ZrGe2O6 [C2/c], (110) surface, ending in GeO2 over O
functional: r2SCAN
outer atoms move out from slab middle (Ge): 0.01 Å

neodymium yttrium iodide (NdYI6) [C2]
functional: HSE06
remark: 4f levels left out
theoretical band gap: 3.4 eV

V2SiO4 [Fd-3m]
functional: r2SCAN+U shifted to the HSE06 gap
refractive index at long wavelengths: 2.05
electronic permittivity: 4.21
refractive index at 589 nm: 2.13
Abbe number: 17
onset of direct absorption at 1 per μm: 3.11 eV
theoretical onset above band gap: 0.03 eV

wurtzite MgO [P63mc]
functional: CAM-B3LYP
theoretical band gap: 8.4 eV
measured: MgO (phase not stated): band gap = 7.8 eV (bulk value, approximate)

intermetallic Ni5RuPt6 [Immm]
functional: r2SCAN
states at the Fermi level: 0.94 per eV per atom

Ba2OTe(001) [P4/nmm]
functional: r2SCAN
surface ionization energy: 4.1 eV

SrLaAlSiO6 [F-43m], temperature: 600
functional: r2SCAN
lattice thermal conductivity along c at 600 K by the Boltzmann equation in r2SCAN: 6.61 W/(m K)

strontium vanadium oxide (SrV2O5) [Pmmn]
functional: the spin-polarised Bethe-Salpeter equation (on G0W0's levels from HSE06)
energy of the lowest d-d exciton by the Bethe-Salpeter equation: 1.03 eV